Computed values

We ran MACE-MPA-0 (machine-learned potential) on Sc₆Sn₂C [P3̄m1, #164] and found that its conventional cell volume (9 atoms) is 187.1 Å³ and its volume per atom is 20.79 Å³.
When ordered ReAs₁.₅P₂.₅ [P1, #1] is calculated with GAM, the unit cell volume is 168.9 Å³ and the number of atoms in the cell is 10.
We ran LDA on Li2TlAsI6 [R-3] and found that its cell volume V (hexagonal axes, Z = 3) is 1006 Å³.
We ran PET-OMAD-S (machine-learned potential) on InGa₂Al₃As₆ [P3m1, #156] and found that its unit cell volume (Z = 1) is 284.2 Å³.
We ran r2SCAN-L on La₂NiP₂ [I4/mmm, #139] and found that its conventional cell volume is 246.7 Å³, its number of formula units Z is 2 and its volume per atom is 24.67 Å³.
When hexagonal close-packed magnesium is calculated with optB88-vdW, the volume of the conventional unit cell (2 atoms) is 45.54 Å³ and the volume per atom is 22.77 Å³.
We ran r2SCAN+rVV10 on TlInP2Se6 [P-1] and found that its unit cell volume (Z = 2) is 533.0 Å³.
We ran r²SCAN on 3R-copper scandium oxide and found that its cell volume V (hexagonal axes, 12 atoms) is 153.9 Å³.
We ran r²SCAN on GeF2 [P212121] and found that its unit-cell volume (Z = 4) is 195.7 Å³ and its volume per atom is 16.31 Å³.
When Cd2Al2S2Se3 [P-3m1] is calculated with rev-vdW-DF2, the unit cell volume is 211.6 Å³ and the number of formula units Z is 1.
We ran SCAN+rVV10 on NbWCl₈ [C2, #5] and found that its unit cell volume is 465.8 Å³ and its number of formula units Z is 2.
We ran r2SCAN+rVV10 on Ag2CrV2Te6 [C2/m] and found that its volume of the conventional unit cell is 580.1 Å³, its number of formula units Z is 2 and its volume per atom is 26.37 Å³.
When VB2 [R-3m] is calculated with PBEsol, the cell volume V (hexagonal axes, 9 atoms) is 78.10 Å³.
We ran MACE-MPA-0 (machine-learned potential) on K₄SeS₄ [P4̄3m, #215] and found that its volume of the conventional unit cell is 286.4 Å³ and its number of formula units Z is 1.
When B2 IrAl is calculated with PBE, the unit cell volume (Z = 1) is 27.50 Å³.
When Hf₄ZnGaN₂ [P6̄m2, #187] is calculated with PBEsol, the volume of the unit cell is 121.0 Å³ and the number of formula units Z is 1.
We ran SG4 on HgScAu [P6₃/mmc, #194] and found that its cell volume V is 115.7 Å³, its number of atoms in the cell is 6 and its volume per atom is 19.29 Å³.
When Mn3FeIr6 [I4/mmm] is calculated with r²SCAN, the volume of the unit cell is 546.8 Å³ and the number of formula units Z is 4.
When WCoCu [P3₁12, #151] is calculated with MACE-MPA-0 (machine-learned potential), the cell volume is 115.1 Å³ and the number of formula units Z is 3.
We ran r2SCAN+rVV10 on SnIrTeSe₆ [P312, #149] and found that its unit cell volume is 220.1 Å³, its number of atoms in the cell is 9 and its volume per atom is 24.46 Å³.
When Li7Mn4IrO12 [C2] is calculated with r²SCAN, the cell volume (Z = 2) is 418.0 Å³.
We ran AM05 on Y₂GaAlN₄ [I4̄, #82] and found that its unit-cell volume is 205.8 Å³ and its number of formula units Z is 2.
When AuIBr [P1̄, #2] is calculated with r2SCAN+rVV10, the unit cell volume is 188.6 Å³ and the number of atoms in the cell is 6.
When HfZrCr₄ [P3̄m1, #164] is calculated with HISS, the unit cell volume is 173.6 Å³ and the number of formula units Z is 2.
When K₂Cu₃SiF₁₂ [Pn3̄m, #224] is calculated with r2SCAN+rVV10, the cell volume V is 467.3 Å³, the number of formula units Z is 2 and the volume per atom is 12.98 Å³.
We ran r²SCAN on Ag₂MgZr₂F₁₄ [C2/m, #12] and found that its volume of the unit cell (Z = 2) is 544.2 Å³.
When Zn4Si2O7(OH)2·H2O [Imm2] is calculated with PBE, the unit-cell volume is 478.4 Å³ and the number of atoms in the cell is 40.
We ran r²SCAN on Sr₃LaScN₄ [P2₁/c, #14] and found that its unit-cell volume is 694.1 Å³, its number of formula units Z is 4 and its volume per atom is 19.28 Å³.
When NiAs-type BiPt [P63/mmc] is calculated with PBEsol, the unit cell volume is 92.19 Å³ and the number of formula units Z is 2.
When cesium tetraiodomercurate (Cs₂HgI₄) [P2₁, #4] is calculated with LDA (remark: doubtful), the unit-cell volume is 618.9 Å³, the number of atoms in the cell is 14 and the volume per atom is 44.20 Å³.
We ran PET-OMAD-S (machine-learned potential) on c-boron nitride and found that its conventional cell volume (Z = 4) is 46.85 Å³.
When AlMo4N5 [P3m1] is calculated with r²SCAN, the conventional cell volume (80 atoms) is 774.4 Å³.